Simulation summary

We ran r2SCAN+rVV10 on NbBr4 (C2/m) (300 K) and found that its median vg of heat-carrying phonons along the direction of lowest κ is 0.98 km/s and its median relaxation time τ of the heat carriers in the most thermally resistive direction is 12 ps.

When Ca3YCoHf5Ti5SnO28 (P1) is calculated with HSE, the calculated direct band gap is 4.13 eV and the calculated E_gap with SO coupling is 4.05 eV.

When BaAgFeF7 (Cc) is calculated with r2SCAN+U, the linear pressure coefficient of Eg is -11.1 meV/GPa, the calculated band gap volume deformation potential is 0.48 eV, the calculated direct-gap volume deformation potential aV is 0.24 eV, the d ln μ/d ln V of the magnetic moment μ is -0.01 and the bulk modulus −V(∂P/∂V) is 43.8 GPa.

We ran r2SCAN+U on CuMnTeO6 (P4_2nm) and found that its volume is 10 Å³/atom.